First-principles data

Compound  Space group  Method  Result
ordered Cs0.5Li0.5Br  P4/nmm  r²SCAN+rVV10  volumetric mass density 3.85 g/cm^3; energy above the convex hull of competing phases 1 meV/atom; E_coh 3.24 eV/atom
LaOs2O6  P21/m  r²SCAN  volumetric mass density 9.07 g/cm^3; energy above the convex hull of competing phases 27 meV/atom; E_coh 6.01 eV/atom; density of states at the Fermi level 0.31 per eV per atom